Ta3Nb2In (C2/m)
functional: r²SCAN
Vzz(In): 6.62 ×10²¹ V/m²
EFG asymmetry parameter η at the In site: 0.40
absolute value of the nuclear quadrupole coupling constant of indium: 124 MHz
max. NQR freq. (In): 20.3 MHz

La3Al2Ge4 (C2/m, No. 12)
functional: r²SCAN
Vzz(Al): -0.75 ×10²¹ V/m²
EFG asymmetry parameter η at the Al site: 0.68
absolute value of the nuclear quadrupole coupling constant of aluminum: 2.66 MHz
max. NQR freq. (Al): 0.740 MHz

Cu4Au2Zn (I4/mmm, No. 139)
functional: r²SCAN
Vzz(Cu): 2.75 ×10²¹ V/m²
EFG asymmetry parameter η at the Cu site: 0.56
absolute value of the nuclear quadrupole coupling constant of copper: 14.6 MHz
max. NQR freq. (Cu): 7.69 MHz
Vzz(Zn): 2.36 ×10²¹ V/m²
EFG asymmetry parameter η at the Zn site: 0.00

Ag2MnGeS4 (Pna2_1, No. 33)
functional: r²SCAN
Vzz(Mn): 1.72 ×10²¹ V/m²
EFG asymmetry parameter η at the Mn site: 0.95
absolute value of the nuclear quadrupole coupling constant of manganese: 13.7 MHz
max. NQR freq. (Mn): 3.65 MHz
Vzz(Ge): 0.71 ×10²¹ V/m²
EFG asymmetry parameter η at the Ge site: 0.44

LiNi3Si (Cmcm, No. 63)
functional: r²SCAN
Vzz(Li): -0.03 ×10²¹ V/m²
Vzz(Si): 0.78 ×10²¹ V/m²
EFG asymmetry parameter η at the Si site: 0.41

FePt4 (I4/m)
functional: r²SCAN
Vzz(Fe): 0.34 ×10²¹ V/m²
EFG asymmetry parameter η at the Fe site: 0.00

BaLa2Ru (Pmmn, No. 59)
functional: r²SCAN
Vzz(Ba): 2.94 ×10²¹ V/m²
EFG asymmetry parameter η at the Ba site: 0.74
absolute value of the nuclear quadrupole coupling constant of barium: 16.8 MHz
max. NQR freq. (Ba): 9.11 MHz
Vzz(Ru): 7.51 ×10²¹ V/m²
EFG asymmetry parameter η at the Ru site: 0.48

Ni5PdSbTe2 (I4mm, No. 107)
functional: r²SCAN
Vzz(Pd): -4.82 ×10²¹ V/m²
EFG asymmetry parameter η at the Pd site: 0.00
absolute value of the nuclear quadrupole coupling constant of palladium: 76.9 MHz
max. NQR freq. (Pd): 23.1 MHz
Vzz(Sb): -3.75 ×10²¹ V/m²
EFG asymmetry parameter η at the Sb site: 0.00

NaC3O3N3H3Cl (P63/mmc)
functional: r²SCAN
Vzz(O): -14.3 ×10²¹ V/m²
EFG asymmetry parameter η at the O site: 0.54
absolute value of the nuclear quadrupole coupling constant of oxygen: 8.86 MHz
max. NQR freq. (O): 2.53 MHz
Vzz(N): -6.59 ×10²¹ V/m²
EFG asymmetry parameter η at the N site: 0.53

Cs2AgCeCl6 (Fm-3m, No. 225)
functional: r²SCAN+U
Vzz(Cs): 0.00 ×10²¹ V/m²
Vzz(Ag): 0.00 ×10²¹ V/m²
Vzz(Ce): 0.00 ×10²¹ V/m²
Vzz(Cl): 4.47 ×10²¹ V/m²
EFG asymmetry parameter η at the Cl site: 0.00
absolute value of the nuclear quadrupole coupling constant of chlorine: 8.84 MHz

Li8SbS6 (R-3, No. 148)
functional: r²SCAN
Vzz(Sb): -0.059 ×10²¹ V/m²
EFG asymmetry parameter η at the Sb site: 0.36
absolute value of the nuclear quadrupole coupling constant of antimony: 0.778 MHz
max. NQR freq. (Sb): 0.228 MHz
Vzz(S): 10.0 ×10²¹ V/m²
EFG asymmetry parameter η at the S site: 0.10

Ag2Zr(BO3)2 (C2/m, No. 12)
functional: r²SCAN
Vzz(Ag): 4.50 ×10²¹ V/m²
EFG asymmetry parameter η at the Ag site: 0.41
Vzz(Zr): -3.20 ×10²¹ V/m²
EFG asymmetry parameter η at the Zr site: 0.01
absolute value of the nuclear quadrupole coupling constant of zirconium: 13.6 MHz
max. NQR freq. (Zr): 4.09 MHz

CrMnP (P-62m, No. 189)
functional: r²SCAN
Vzz(Cr): 1.64 ×10²¹ V/m²
EFG asymmetry parameter η at the Cr site: 0.56
absolute value of the nuclear quadrupole coupling constant of chromium: 5.93 MHz
max. NQR freq. (Cr): 3.12 MHz
Vzz(Mn): 4.01 ×10²¹ V/m²
EFG asymmetry parameter η at the Mn site: 0.06

Cs2PaIBr5 (I4mm, No. 107)
functional: r²SCAN+rVV10
Vzz(Cs): -1.53 ×10²¹ V/m²
EFG asymmetry parameter η at the Cs site: 0.06
absolute value of the nuclear quadrupole coupling constant of cesium: 0.127 MHz
max. NQR freq. (Cs): 0.027 MHz
Vzz(I): 7.08 ×10²¹ V/m²
EFG asymmetry parameter η at the I site: 0.00

Ba2Au2SnP (P-6m2, No. 187)
functional: r²SCAN
Vzz(P): -9.38 ×10²¹ V/m²
EFG asymmetry parameter η at the P site: 0.00

BaRhIn3Sn (Pmma, No. 51)
functional: r²SCAN
Vzz(Sn): 7.22 ×10²¹ V/m²
EFG asymmetry parameter η at the Sn site: 0.19

Sc9Sn3N2 (P-3m1)
functional: r²SCAN
Vzz(N): -0.03 ×10²¹ V/m²

Mn5CuAl6 (Cmmm, No. 65)
functional: r²SCAN
Vzz(Cu): 2.96 ×10²¹ V/m²
EFG asymmetry parameter η at the Cu site: 0.17
absolute value of the nuclear quadrupole coupling constant of copper: 15.7 MHz
max. NQR freq. (Cu): 7.91 MHz

ZrPtAu (I4mm, No. 107)
functional: r²SCAN
Vzz(Zr): -0.58 ×10²¹ V/m²
EFG asymmetry parameter η at the Zr site: 0.00
absolute value of the nuclear quadrupole coupling constant of zirconium: 2.48 MHz
max. NQR freq. (Zr): 0.743 MHz

CaLaPd4 (F-43m)
functional: r²SCAN
Vzz(Ca): 0.00 ×10²¹ V/m²
Vzz(La): 0.00 ×10²¹ V/m²
Vzz(Pd): -11.4 ×10²¹ V/m²
EFG asymmetry parameter η at the Pd site: 0.00
absolute value of the nuclear quadrupole coupling constant of palladium: 182 MHz
max. NQR freq. (Pd): 54.5 MHz

Mg2NiAu (P4/mmm)
functional: r²SCAN
Vzz(Mg): -0.01 ×10²¹ V/m²
Vzz(Ni): -0.77 ×10²¹ V/m²
EFG asymmetry parameter η at the Ni site: 0.00
absolute value of the nuclear quadrupole coupling constant of nickel: 3.03 MHz
max. NQR freq. (Ni): 1.51 MHz

antimony triazide (P-1, No. 2)
functional: r²SCAN+rVV10
Vzz(Sb): -29.6 ×10²¹ V/m²
EFG asymmetry parameter η at the Sb site: 0.13
absolute value of the nuclear quadrupole coupling constant of antimony: 389 MHz
max. NQR freq. (Sb): 116 MHz

Sr2RhO3 (Immm, No. 71)
functional: r²SCAN
Vzz(Sr): 0.80 ×10²¹ V/m²
EFG asymmetry parameter η at the Sr site: 0.79
absolute value of the nuclear quadrupole coupling constant of strontium: 5.91 MHz
max. NQR freq. (Sr): 0.933 MHz
Vzz(Rh): -9.94 ×10²¹ V/m²
EFG asymmetry parameter η at the Rh site: 0.92

La8Co2Ru (C2/m, No. 12)
functional: r²SCAN
Vzz(Co): -9.25 ×10²¹ V/m²
EFG asymmetry parameter η at the Co site: 0.36
absolute value of the nuclear quadrupole coupling constant of cobalt: 93.9 MHz
max. NQR freq. (Co): 19.9 MHz
Vzz(Ru): -3.76 ×10²¹ V/m²
EFG asymmetry parameter η at the Ru site: 0.83